Simulation summary

## Mg2RhSi (P63/mmc, no. 194)
PBEsol results
density of states N(E) averaged over approximately E_F ± 0.2 eV: 0.226 states/eV per atom

## MgSc4Al5 (P4/mmm), +3% biaxial strain in the (001) plane, other dimensions held
PBEsol results
density of states N(E) averaged over approximately E_F ± 0.2 eV: 0.600 states/eV per atom
strain energy E_s: 16.32 meV atom⁻¹
⟨σ_∥⟩ (tension positive): 4.350 GPa

## MnPdS2 (R-3m)
r2SCAN results
remark: doubtful: it relaxed to a cell whose proportions differ from the given one's by over 8%
density of states N(E) averaged over approximately E_F ± 0.2 eV: 0.377 states/eV per atom
average Fermi velocity: 3.385 10⁵ m/s
spin polarisation near the Fermi level: 26.18 %
maximum site-projected spin moment: 3.323 μ_B

## Ba2NiO2F2 (I4/mmm, no. 139)
optB88-vdW results
density of states N(E) averaged over approximately E_F ± 0.2 eV: 0.479 states/eV per atom
spin polarisation near the Fermi level: -77.99 %
maximum site-projected spin moment: 0.877 μ_B

## RuTi2O6 (P312), +1.5% biaxial strain in the (0001) plane, other dimensions held
PBEsol results
density of states N(E) averaged over approximately E_F ± 0.2 eV: 0.399 states/eV per atom
spin polarisation near the Fermi level: -58.84 %
maximum site-projected spin moment: 1.213 μ_B
strain energy E_s: 7.090 meV atom⁻¹
⟨σ_∥⟩ (tension positive): 7.784 GPa

## Ti6Cd2C (Fm-3m), on the lattice of Ti6Al2C
BEEF-vdW results
density of states N(E) averaged over approximately E_F ± 0.2 eV: 1.434 states/eV per atom

## W5Ru3 (P4/mmm, no. 123)
PBEsol results
density of states N(E) averaged over approximately E_F ± 0.2 eV: 1.377 states/eV per atom

## Nb4Cu3 (P6/mmm, no. 191)
r2SCAN results
density of states N(E) averaged over approximately E_F ± 0.2 eV: 0.862 states/eV per atom

## Zr3W (Immm, no. 71)
r2SCAN results
density of states N(E) averaged over approximately E_F ± 0.2 eV: 0.969 states/eV per atom
average Fermi velocity: 3.881 10⁵ m/s
Hill shear modulus: 47.94 GPa
modulus of elasticity (Hill average): 126.2 GPa
isotropic Poisson ratio (VRH): 0.316
longitudinal sound velocity v_l (polycrystalline): 4.455 km/s

## TiRu2RhAl2 (Cmmm, no. 65), uniaxially strained by +1.2% along [010]
PBEsol results
density of states N(E) averaged over approximately E_F ± 0.2 eV: 0.413 states/eV per atom
strain energy E_s: 1.721 meV atom⁻¹
σ (uniaxial, tension positive): 3.407 GPa

## RhAu8 (I4/mmm, no. 139), uniaxially strained by +3% along [001], zero transverse strain
PBEsol results
density of states N(E) averaged over approximately E_F ± 0.2 eV: 0.491 states/eV per atom
strain energy E_s: 8.271 meV atom⁻¹
σ (uniaxial, tension positive): 5.418 GPa

## Zr2PdSb3 (P-4m2, no. 115), ε_biax = +3% in the (001) plane, all other strains zero
LDA+SOC results
density of states N(E) averaged over approximately E_F ± 0.2 eV: 0.565 states/eV per atom

## BaCaCu2Zn2 (P-3m1)
HSE06 results
density of states N(E) averaged over approximately E_F ± 0.2 eV: 0.533 states/eV per atom

## TaVW2 (Fm-3m, no. 225)
r2SCAN results
density of states N(E) averaged over approximately E_F ± 0.2 eV: 0.798 states/eV per atom
average Fermi velocity: 5.868 10⁵ m/s
Hill shear modulus: 53.86 GPa
modulus of elasticity (Hill average): 150.9 GPa
elastic stiffness constant C11: 360.9 GPa
elastic stiffness constant C12: 201.7 GPa

## TiZrTaSe6 (P3m1, no. 156)
LDA results
density of states N(E) averaged over approximately E_F ± 0.2 eV: 0.413 states/eV per atom

## Au2AgCu (P4/mmm, no. 123)
r²SCAN-L results
density of states N(E) averaged over approximately E_F ± 0.2 eV: 0.278 states/eV per atom
average Fermi velocity: 10.91 10⁵ m/s

## YHfPt2 (P4/mmm, no. 123)
rev-vdW-DF2 results
remark: doubtful
density of states N(E) averaged over approximately E_F ± 0.2 eV: 0.774 states/eV per atom

## BaTlO3 (Pm-3m, no. 221)
r2SCAN results
density of states N(E) averaged over approximately E_F ± 0.2 eV: 0.281 states/eV per atom
Hill shear modulus: 54.89 GPa
modulus of elasticity (Hill average): 141.4 GPa
elastic stiffness constant C11: 204.6 GPa
elastic stiffness constant C12: 64.30 GPa
elastic stiffness constant C44: 46.55 GPa

## Al5P3AsSb (R3m), on the lattice of Ga5P3AsSb
PBEsol results
density of states N(E) averaged over approximately E_F ± 0.2 eV: 0.044 states/eV per atom

## TiHfSi2 (Pmc21, no. 26), fixed TiNbSi2 cell
TPSS results
density of states N(E) averaged over approximately E_F ± 0.2 eV: 0.244 states/eV per atom

## infinite-layer SrCuO2 (P4/mmm), +1.5% uniaxial strain along [100]
PBEsol results
density of states N(E) averaged over approximately E_F ± 0.2 eV: 0.179 states/eV per atom
average Fermi velocity: 6.742 10⁵ m/s
strain energy E_s: 1.816 meV atom⁻¹
σ (uniaxial, tension positive): 2.944 GPa

## PdNiCuSb (Pmmm)
PBEsol results
density of states N(E) averaged over approximately E_F ± 0.2 eV: 0.687 states/eV per atom
average Fermi velocity: 4.472 10⁵ m/s

## HfPd (Cmcm, no. 63)
HSE06 results
density of states N(E) averaged over approximately E_F ± 0.2 eV: 0.455 states/eV per atom
average Fermi velocity: 3.999 10⁵ m/s

## Mg3RhAl3Si2 (10-10) surface (P-62m, no. 189), thickness t = 5.8 Å
optB88-vdW results
density of states N(E) averaged over approximately E_F ± 0.2 eV: 0.495 states/eV per atom

## ZrAl2Ga (I4/mmm, no. 139)
WC results
density of states N(E) averaged over approximately E_F ± 0.2 eV: 0.313 states/eV per atom
average Fermi velocity: 6.650 10⁵ m/s

## Co3CuAg4 (P3m1, no. 156)
optB86b-vdW results
density of states N(E) averaged over approximately E_F ± 0.2 eV: 0.667 states/eV per atom
spin polarisation near the Fermi level: -53.08 %
maximum site-projected spin moment: 1.687 μ_B

## Sc4PdPt2Ga (R-3m), -0.75% uniaxial strain along [0001]
r2SCAN results
density of states N(E) averaged over approximately E_F ± 0.2 eV: 0.519 states/eV per atom
strain energy E_s: 0.519 meV atom⁻¹
σ (uniaxial, tension positive): -1.155 GPa

## WMo4Ni (P3m1)
vdW-DF2 results
density of states N(E) averaged over approximately E_F ± 0.2 eV: 1.031 states/eV per atom

## Zr2InN (P63/mmc), -0.75% uniaxial strain along [0001]
PBEsol results
density of states N(E) averaged over approximately E_F ± 0.2 eV: 0.412 states/eV per atom
strain energy E_s: 0.516 meV atom⁻¹
σ (uniaxial, tension positive): -1.268 GPa

## Tl2MgH4 (I4/mmm, no. 139)
AM05 results
density of states N(E) averaged over approximately E_F ± 0.2 eV: 0.053 states/eV per atom

## LuCd, (110)-oriented slab, ~13 Å thick, outermost Cd replaced by Pd
HSE06 results
density of states N(E) averaged over approximately E_F ± 0.2 eV: 0.510 states/eV per atom

## CaRuAs (P4/nmm), on the lattice of BaRuAs
r²SCAN+D3(BJ) results
density of states N(E) averaged over approximately E_F ± 0.2 eV: 0.598 states/eV per atom
elastic stiffness constant C11: 99.54 GPa
elastic stiffness constant C12: 14.55 GPa
elastic stiffness constant C13: -11.00 GPa
elastic stiffness constant C33: -9.84 GPa
elastic stiffness constant C44: 1.34 GPa